{"compound": "CoRuCu4", "space_group": "P4/mmm", "method": "GGA-PBEsol", "remark": "another spin order may be lower", "net moment [μB per formula unit]": 2.94}
{"compound": "UBiTe", "space_group": "P4/nmm", "method": "PBEsol+SOC", "magnetic moment [μB/formula unit]": 2.21}
{"compound": "KFeNbSe3", "space_group": "P21/m", "method": "r²SCAN", "magnetic moment per formula unit [μB]": 0.00}
{"compound": "Zr2AlN MAX phase", "method": "r²SCAN", "total spin moment [μB per formula unit]": 0.00}
{"compound": "LiTcO2F4", "space_group": "P-421m", "method": "r2SCAN+rVV10", "total spin moment [μB per formula unit]": 0.00}
{"compound": "LiHf3Se6", "space_group": "P-3m1", "method": "rev-vdW-DF2", "magnetic moment [μB per formula unit]": 0.00}
{"compound": "Ca3CdS4", "space_group": "Pmmm", "method": "r2SCAN+rVV10", "net moment per formula unit [μB]": 0.00}
{"compound": "ZrIr2Pt", "space_group": "P4/mmm", "method": "r²SCAN", "magnetic moment [μB/formula unit]": 0.00}